DFT results

Calculations on oxygen vacancy hopping in NbO₄Sc (No. 12) (ion charge: -2, path: the easiest that leads in all three directions) with r2SCAN on a learned potential's paths yield a migration energy for three-dimensional diffusion of 2.66 eV.
Calculations on the (101) surface plane of Ca₂NiO₄ (No. 139) (terminated by O over Ca) with DFT-r2SCAN yield an E_vac − EF of 5.5 eV.
With DFT-r2SCAN, we obtain for AlTa₄W₃ (No. 47) a Ta 5d projected DOS at the Fermi level (states/eV per Ta atom) of 0.41, a W 5d projected DOS at the Fermi level (states/eV per W atom) of 0.47 and an Al 3p projected DOS at the Fermi level (states/eV per Al atom) of 0.24.
With PBEsol+D3(BJ), we obtain for MgZn3O4 (Amm2) an E_form of -1.8 eV/atom.